1. HfP2O6F2 [P-3m1]: r2SCAN+rVV10 dE_g/dP -33.5 meV/GPa, calculated hydrostatic deformation potential of the gap (dE_g/dlnV) 0.59 eV, calculated rate of change of the minimum vertical gap with the natural logarithm of volume 0.59 eV, incompressibility K 17.6 GPa
2. BEu₂IN₂ [P2₁/m, No. 11]: r2SCAN dE_g/dP 46.3 meV/GPa, calculated hydrostatic deformation potential of the gap (dE_g/dlnV) -1.73 eV, calculated rate of change of the minimum vertical gap with the natural logarithm of volume -2.10 eV, volume scaling exponent of the magnetic moment 0.01, incompressibility K 37.4 GPa